Computed values

Mg(BF4)2 (C2/m) by a learned potential, harmonic, at constant volume, without any electrons' part, on a structure that the potential relaxed and DFT didn't → harmonic heat capacity at 298 K by a learned potential 185 J/(mol K)
Cu5ScO4 (Pmma) by PET-MAD, harmonic, at constant volume, on a structure that the potential relaxed and DFT didn't → harmonic heat capacity at 298 K by a learned potential 201 J/(mol K)